{"formula": "BiGeTe3", "sg": "P-31m, No. 162", "case": "interstitial H atom", "xc": "r2SCAN+rVV10 with HSE06 band edges", "(+1/-1) level relative to the valence band maximum [eV]": 0.32, "(+1/-1) level's depth below the conduction band minimum [eV]": 0.43}